Simulation summary

NaBeF3 (sodium beryllium fluoride) [Pbcm, orthorhombic] was studied in r2SCAN+rVV10, where its density equals 2.90 g/cm³, its formation energy with respect to competing phases equals 17 meV atom⁻¹ and its cohesive energy per atom equals 4.87 eV/atom.